Simulation summary

r²SCAN run on Ta2FeTeS5 in Cm (remark: doubtful: it includes the strain energy of another functional's geometry) finished: formation enthalpy = -0.84 eV atom⁻¹
r²SCAN+rVV10 with HSE06 band edges run on Sn5BF13 in P21/c, F self-interstitial, at the chemical potential limit most favorable to the defect finished: defect formation energy of the +1 charge state for EF at the valence band edge = -0.85 eV, defect formation energy of the 0 charge state for EF at the valence band edge = 1.47 eV, defect formation energy of the -1 charge state for EF at the valence band edge = 2.83 eV
r²SCAN + spin-orbit coupling run on Ba3Si6O9N4 in P3, electrons finished: Seebeck coefficient at 900 K and a carrier concentration of 1e+18 cm⁻³ = -535 uV/K, Seebeck coefficient at 900 K and a carrier concentration of 1e+19 cm⁻³ = -339 uV/K, Seebeck coefficient at 900 K and a carrier concentration of 1e+20 cm⁻³ = -157 uV/K, Seebeck coefficient at 900 K and a carrier concentration of 1e+21 cm⁻³ = -40 uV/K
r²SCAN run on tetragonal InAgSe2 finished: lowest q = 0 optical phonon frequency ν_opt (minus sign if imaginary) = 24.16 1/cm, c-axis lattice thermal conductivity at room temperature = 0.955 W/mK; vs measured: thermal conductivity = 3 W/(m K) (298 K)
r²SCAN with HSE06 band edges run on CdMg5S6 in C2/m, H interstitial (remark: further charges may be stable) finished: ε(+/-) − Ev = 2.58 eV, Ec − ε(+/-) = 0.48 eV
r²SCAN run on Y4PSe2S in P2/m, S-site Cl, 1 of 4 replaced finished: average DOS within approximately ±0.4 eV of the Fermi level = 0.379 states/eV per atom
r²SCAN with HSE06 band edges run on tetragonal scheelite VBiO4 in I41/a, Bi-site Pb finished: ε(+/-) − Ev = 0.92 eV, Ec − ε(+/-) = 2.36 eV
GAM run on Al5PBi2Sb2 in R3m, +1.6% biaxial strain in the (0001) plane (remark: without LO-TO splitting) finished: maximum zone-center phonon frequency (no LO-TO splitting) = 396 1/cm
r²SCAN run on GaMgCa3 in Cmcm finished: shortest Ca–Ga distance = 3.26 Å, shortest Ca–Mg distance = 3.26 Å
r²SCAN run on (1 0 0)-oriented TiHfN surface in Cmmm, top layer Ti, then Hf2N2 finished: surface relaxation Δz of the outer Ti atoms (relative to the slab center, outward positive) = -0.14 Å
r²SCAN+D3(BJ) run on CdCuI3 in C2/m finished: lowest q = 0 optical phonon frequency ν_opt (minus sign if imaginary) = 26.48 1/cm, mean high-frequency relative permittivity = 5.144, long-wavelength index of refraction (isotropic average) = 2.268
HSEsol run on RuCo4Al5 in P4/mmm, (110) surface, 8.1 Å film finished: average DOS within approximately ±0.2 eV of the Fermi level = 0.377 states/eV per atom
r²SCAN with HSE06 band edges run on Bi2O6S in C2/c, O-site C, 8f site at (0.09, 0.36, 0.78) (remark: further charges may be stable) finished: ε(4+/2-) − Ev = 2.22 eV, Ec − ε(4+/2-) = 1.81 eV
r²SCAN run on Th6Mn23-type Y6Fe23 in Fm-3m finished: C11 = 194 GPa, C12 = 78.7 GPa, C44 = 71.8 GPa
r²SCAN run on Ag5Y4Sr in P4/mmm finished: ρ × λ (worst axis) = 25.9 ×10⁻¹⁶ Ω m²
r²SCAN run on Gd2GeO5 in C2/c, T/K = 600 finished: phonon frequency below which 50% of the heat is carried for a grain size of 100 nm = 50 1/cm, phonon frequency below which 90% of the heat is carried for a grain size of 100 nm = 284 1/cm
r²SCAN+rVV10 run on amorphous Si0.57H0.43 (mass density 1.706 g cm⁻³) (remark: a learned potential made the glass) finished: pressure = 0.7 GPa
r²SCAN run on Al3Ga4Y2 in Cmce finished: shortest Ga–Al distance = 2.55 Å, shortest Y–Ga distance = 3.09 Å
HSE06 + spin-orbit coupling run on KAu(SO4)2 in C2/c, electrons (remark: The electrons are so heavy that they may hop rather than move in bands, which the calculation assumes) finished: peak relaxation-time-normalized power factor at room temperature = 13 ×10¹⁰ W/(m K² s), peak relaxation-time-normalized power factor at 900 K = 17 ×10¹⁰ W/(m K² s)
r²SCAN run on Cu3Ba2As4 in Ibam finished: ρ × λ (worst axis) = 45.3 ×10⁻¹⁶ Ω m²
r²SCAN run on Ni3MoCa2P4 in P-4m2 finished: shortest Ni–P distance = 2.26 Å, shortest Mo–P distance = 2.39 Å, shortest Ca–P distance = 2.96 Å
r²SCAN run on Mg4SSe2Te in P-4m2, uniaxially strained by -1.6% along [110] finished: average lateral strain = 0.673 %
r²SCAN+rVV10 and r²SCAN run on AgInAl4Se8 in C2 finished: C44 = 30.5 GPa, C55 = 15.7 GPa, C66 = 31.4 GPa, C15 = 1.2 GPa, C25 = 0.2 GPa, C35 = -1.0 GPa
r²SCAN and r²SCAN+rVV10 run on KLaSiSe4 in P21 (remark: signs depend on the cell's orientation) finished: electronic contribution to the electro-optic coefficient r32 = 0.49 pm/V, electronic contribution to the electro-optic coefficient r12 = 0.42 pm/V, electronic contribution to the electro-optic coefficient r22 = -0.76 pm/V, electronic contribution to the electro-optic coefficient r52 = -0.03 pm/V, electronic contribution to the electro-optic coefficient r61 = 0.44 pm/V, electronic contribution to the electro-optic coefficient r43 = 0.39 pm/V